Calculated properties

| compound | space group | method | remark | net spin moment [μB/atom] |
|---|---|---|---|---|
| LiMgAu2 | #225 | r2SCAN | - | 0.00 |
| Cs2PbI2Cl2 | I4/mmm | HSE06 | - | 0.00 |
| CeSnN | #129 | r2SCAN | - | 0.00 |
| TlCrSn2Se6 | #63 | r2SCAN+rVV10 | - | 0.00 |
| K2TlPO4 | #44 | HSE06 | - | 0.00 |
| Na2TlAgF6 | #146 | r2SCAN | - | 0.00 |
| Li2Pb2Te3 | #166 | r2SCAN | - | 0.00 |
| Zr(SO4)(SeO3) | #143 | PBEsol | - | 0.00 |
| ScBeSiAs | P4/nmm | r2SCAN | - | 0.00 |
| Cr3V3O10 | #2 | r2SCAN+U | - | 0.00 |
| KLiZnO2 | #12 | r2SCAN | - | 0.00 |
| AgZrTe5 | #63 | r2SCAN+rVV10 | - | 0.00 |
| LiYC | #63 | r2SCAN | - | 0.00 |
| K11Na10Cl21 | #12 | r2SCAN+rVV10 | - | 0.00 |
| BaAg2ZrS4 | #23 | HSE06 | - | 0.00 |
| Ba2Sc3Rh9 | P4/mmm | r2SCAN | the magnetic order is undecided | 0.05 |
| Ba3La2Fe3O12 | #1 | r2SCAN+U | - | 0.60 |
| ThRe2Si2 | #139 | r2SCAN | - | 0.00 |
| Hg3Te2Cl2 | #199 | r2SCAN+D3 | - | 0.00 |
| Fe4Ni5Ge3 | P4/mmm | r2SCAN | - | 0.93 |
| LaMn2Pt3 | #191 | r2SCAN | - | 1.40 |
| Na2NiSn2O6 | #12 | r2SCAN+U | the magnetic order is undecided | 0.18 |
| LiCu3Tc2O6 | #12 | r2SCAN | - | 0.00 |
| L12 La3In | Pm-3m | r2SCAN | - | 0.24 |
| MgScGaO4 | #160 | r2SCAN | - | 0.00 |
| PbSnF2 | #194 | r2SCAN+rVV10 | - | 0.00 |
| Rb2Co2O5 | Cccm | r2SCAN+U | - | 0.00 |
| Mg2CoMnO4 | #3 | r2SCAN+U | - | 0.38 |
| Rb3AuSn4 | Pmmn | r2SCAN | - | 0.00 |
| RbSrAs | #194 | r2SCAN+rVV10 | - | 0.00 |
| NaLaGe2 | #63 | PBE | - | 0.00 |
| LiPuSb | P63/mmc | PBE | - | 1.99 |